Formula  Symmetry  Case  Method  Remark  Charge-state transition level (+/0) referenced to the VBM [eV]  Charge-state transition level (+/0) under the CBM [eV]
SrV2O6  C2/m  Mo on V's site  DD-RSH-CAM  The perfect crystal gains by a distortion that a defect or a carrier set off in another calculation, so it is probably unstable at 0 K, and these numbers are for the undistorted form  2.96  2.34